[r²SCAN+U] NaUIBr4 [C2/m]: largest spin magnetic moment in an atom-centered sphere = 1.95 μ_B